We ran HSE06 on BaHfSeS2 (space group P4/mmm) and found that its computed Eg^dir is 1.57 eV, its computed Eg^SOC is 1.12 eV and its computed lowest direct bandgap including spin-orbit interaction is 1.41 eV.

We ran HSE06 on HfSi2O6 (space group C2/c) and found that its computed Eg^dir is 7.60 eV.

We ran r²SCAN on AcBeGeH (space group P3m1) and found that its computed Eg^dir is 1.46 eV and its computed Eg^SOC is 0.74 eV.

We ran HSE06 on K2SeCl4 (space group I4/mmm) and found that its computed Eg^dir is 3.38 eV and its computed Eg^SOC is 3.31 eV.

We ran HSE06 on Al3O3(PO4) (space group R3m) and found that its computed Eg^dir is 7.49 eV and its computed Eg^SOC is 7.41 eV.

When IrSbTe (space group P21/c) is calculated with HSE06, the computed Eg^dir is 1.05 eV, the computed Eg^SOC is 0.37 eV and the computed lowest direct bandgap including spin-orbit interaction is 0.86 eV.

We ran HSE06 on Sr4BiSbBr2 (space group P2/m) and found that its computed Eg^dir is 1.34 eV, its computed Eg^SOC is 0.94 eV and its computed lowest direct bandgap including spin-orbit interaction is 0.94 eV.

We ran HSE06 on Eu2Tc2O7 pyrochlore and found that its computed Eg^dir is 0.91 eV.

We ran HSE06 on Ag2NiRhF8 (space group P2/m) and found that its computed Eg^dir is 0.22 eV.

We ran r²SCAN on Sr3Al2ZrO8 (space group P-3m1) and found that its computed Eg^dir is 4.24 eV.

When SbBrF2 (space group P21) is calculated with HSE06, the computed Eg^dir is 5.30 eV and the computed Eg^SOC is 4.85 eV.

When CaGeO3 (space group I41/a) is calculated with HSE06, the computed Eg^dir is 4.69 eV, the computed Eg^SOC is 4.62 eV, the density ρ is 4.39 g/cc and the energy relative to competing phases is 12 meV per atom. As measured, it has a density of 4.44 g/cm³ (garnet).

We ran HSE06 on Zr2Ir2BiAs (space group Pm) and found that its computed Eg^dir is 0.84 eV, its computed Eg^SOC is 0.66 eV and its computed lowest direct bandgap including spin-orbit interaction is 0.66 eV.

When CdPoI6 (space group C2/m) is calculated with r2SCAN+rVV10, the computed Eg^dir is 1.97 eV and the computed Eg^SOC is 0.72 eV.

We ran r²SCAN on Cs2CmF6 (space group P-3m1) and found that its computed Eg^dir is 0.66 eV.

When CaGa2O4 (space group Pna21) is calculated with PBE0, the computed Eg^dir is 5.58 eV.